Calculated properties

Formula, Space group, Functional, Remark, Result
Ti3S5Se, R3, rev-vdW-DF2, -, conventional cell volume (hexagonal axes) 518.9 Å³; number of atoms in the cell 27
KSc2F7, Cmmm, SevenNet-0+D3(BJ) (machine-learned potential), -, conventional cell volume 285.4 Å³; number of atoms in the cell 20
Li2ReBr5Cl, P1, rVV10, not the ground state, conventional cell volume (Z = 1) 224.4 Å³
YB2C2, Pmmm, r2SCAN, -, conventional cell volume 51.70 Å³; number of formula units Z 1; volume per atom 10.34 Å³
MoTi3, Immm, PET-OMAD-S (machine-learned potential), -, conventional cell volume (Z = 2) 128.0 Å³
Sn2TiHfO6, R3, r2SCAN, -, conventional cell volume (hexagonal axes) 510.3 Å³; number of formula units Z 3; volume per atom 17.01 Å³
Mo3As5, C2/m, r2SCAN+rVV10, -, conventional cell volume (160 atoms) 2728 Å³
AgAs3, Pm-3m, PET-OMat-S (machine-learned potential), -, conventional cell volume 77.99 Å³; number of formula units Z 1
TiSe2O6, P21, r2SCAN+rVV10, -, conventional cell volume 243.0 Å³; number of formula units Z 2
TaMnTe2, Cmce, r2SCAN+rVV10, -, conventional cell volume (Z = 8) 772.8 Å³
ordered Sr0.5Ca0.5O3, C2, MACE-MPA-0 (machine-learned potential), -, conventional cell volume 218.4 Å³; number of atoms in the cell 16
ZrSiO4, Cmmm, PBE, -, conventional cell volume 126.8 Å³; number of formula units Z 2